Calculated properties

## monoclinic HfO$_2$, calcium on the hafnium site paired with strontium on the hafnium site
PBE0 results
remark: the host may rearrange around Ca_Hf–Sr_Hf(-2)
transition level above valence band (-2/-4): 2.58 eV

## sinoite (Si$_2$N$_2$O), boron on the silicon site paired with boron on the silicon site
r²SCAN results
transition level above valence band (-1/-2): 1.93 eV

## bixbyite In$_2$O$_3$ (Ia$\bar{3}$), gallium on the indium site paired with an oxygen self-interstitial
r²SCAN results
transition level above valence band (+2/+1): -0.24 eV
transition level above valence band (+1/0): 0.41 eV

## AlN, calcium on the aluminum site paired with zirconium on the aluminum site
PBE0 results
transition level above valence band (+2/+1): 0.51 eV
transition level above valence band (+1/0): 1.01 eV
transition level above valence band (0/-1): 5.48 eV